Calculated properties

compound & symmetry & theory & reflection dip wavelength λ$_{dip}$ [nm] & minimum reflectance of the dip [%] \\
\hline
Sc6Al2ON & Fm-3m & r²SCAN & 580 & 52 \\
Co$_2$GeS$_4$ & Fd$\bar{3}$m & r²SCAN & 470 & 29 \\
Cu$_5$Pd$_7$Y & Imm2 & r²SCAN & 480 & 53 \\
GaAgMg$_2$Ba & I4mm & r²SCAN & 600 & 61 \\
PdTi$_{10}$Sb$_5$ & I422 & r²SCAN & 530 & 39 \\
Hf5Fe3 & P4/mmm & r²SCAN & 480 & 47 \\
Cu$_4$ZrMg$_3$ & R$\bar{3}$m & r²SCAN & 390 & 48 \\
ZrSc$_2$P$_2$ & P4/mbm & r²SCAN & 440 & 39 \\